Calculated properties

With r²SCAN, we obtain for the Ta 4f level in Li₄Ta₃NbO₁₂ (R3, #146) (reference: tantalum, in space group 229) a core-level-to-VBM binding energy difference of 23.18 eV, a BE shift of 1.58 eV, a core-level shift in the initial-state approximation of -0.30 eV and a relaxation contribution to the binding energy shift of 1.87 eV.
With r²SCAN, we obtain for the Al 2p level in 3R-CuAlO₂ (reference: aluminium, in space group 225) a core-level-to-VBM binding energy difference of 73.66 eV, a BE shift of 0.96 eV, a core-level shift in the initial-state approximation of -1.05 eV and a relaxation contribution to the binding energy shift of 2.01 eV.
With r²SCAN, we obtain for the O 1s level in GeSiO₄ (P3₁21, #152) (reference: IrO2, in space group 136) a core-level-to-VBM binding energy difference of 529.08 eV, a BE shift of -0.92 eV, a core-level shift in the initial-state approximation of -3.82 eV and a relaxation contribution to the binding energy shift of 2.90 eV.
With HSE06, we obtain for the Ge 3d5/2 level in Ge₃SiO₈ (P3₂21, #154) a core-level-to-VBM binding energy difference of 28.27 eV.
Calculations on the O 1s level in Bi₂O₃ (P4̄2₁c, #114) (reference: IrO2, in space group 136) with r²SCAN yield a core-level-to-VBM binding energy difference of 527.88 eV, a BE shift of -2.12 eV, a core-level shift in the initial-state approximation of -2.93 eV and a relaxation contribution to the binding energy shift of 0.81 eV.
With r²SCAN, we obtain for the O 1s core level of Pb2ZrTiO6 (R3m) (reference: IrO2, in space group 136) a core-level-to-VBM binding energy difference of 527.84 eV, a BE shift of -2.16 eV, a core-level shift in the initial-state approximation of -3.10 eV and a relaxation contribution to the binding energy shift of 0.94 eV.
With HSE06, we obtain for the Ga 2p3/2 level in Ag₂GaAlO₄ (P3̄m1, #164) a core-level-to-VBM binding energy difference of 1112.53 eV.
Calculations on the Ge 3d5/2 level in antifluorite Mg₂Ge (Fm3̄m, #225) with HSE06 yield a core-level-to-VBM binding energy difference of 28.12 eV.
Calculations on the Te 3d5/2 core level of hexagonal Ge2Sb2Te5 (P-3m1) with HSE06 yield a core-level-to-VBM binding energy difference of 569.52 eV.
Calculations on the Sr 3d5/2 level in Sr₇Hf(BO₃)₆ (R3̄, #148) with HSE06 yield a core-level-to-VBM binding energy difference of 129.72 eV.
Calculations on the Sc 2p level in YScO₃ (Imma, #74) (reference: scandium, in space group 194) with r²SCAN yield a core-level-to-VBM binding energy difference of 398.40 eV, a BE shift of 0.10 eV, a core-level shift in the initial-state approximation of -2.62 eV and a relaxation contribution to the binding energy shift of 2.72 eV.
With HSE06, we obtain for the Sc 2p3/2 level in thortveitite (Sc₂Si₂O₇) a core-level-to-VBM binding energy difference of 398.44 eV.
With HSE06, we obtain for the Rh 3d5/2 level in Rh₂S₃ (Pbcn, #60) a core-level-to-VBM binding energy difference of 306.24 eV.
With HSE06, we obtain for the Te 3d5/2 level in MgHg₃Te₄ (P4̄3m, #215) a core-level-to-VBM binding energy difference of 568.92 eV.
Calculations on the O 1s core level of delafossite CuInO2 (R-3m) (reference: IrO2, in space group 136) with r²SCAN yield a core-level-to-VBM binding energy difference of 530.04 eV, a BE shift of 0.04 eV, a core-level shift in the initial-state approximation of -1.19 eV and a relaxation contribution to the binding energy shift of 1.23 eV.
With r²SCAN, we obtain for the N 1s level in SiNF (Pmn2₁, #31) (reference: TiN, in space group 225) a core-level-to-VBM binding energy difference of 396.37 eV, a BE shift of -0.80 eV, a core-level shift in the initial-state approximation of -3.20 eV and a relaxation contribution to the binding energy shift of 2.40 eV.